Calculated properties

With WC, we obtain for orthorhombic Zr$_{2}$TiPd$_{3}$Zn$_{6}$ [Imm2] a cell volume (24 atoms) of 362.8 Å³.
With HSE06, we obtain for orthorhombic YHfNO$_{2}$ [I2$_{1}$2$_{1}$2$_{1}$] a unit-cell volume of 258.1 Å³, a number of atoms in the cell of 20 and a volume per atom of 12.91 Å³.